Simulation summary

Task: estimate the r2SCAN+rVV10 shifted to the HSE06 gap result for Na3Pu2Cl8 (C2/m).
Answer: refractive index at 589 nm (at 39° from b) 1.69, refractive index at 589 nm (at 34° from c) 1.86 and refractive index at 589 nm (at 18° from a) 1.87

Q: What does DFT-r2SCAN give for Au6Mg5Sn (Cmmm, #65)?
A: The volume is 18.1 Å³/atom.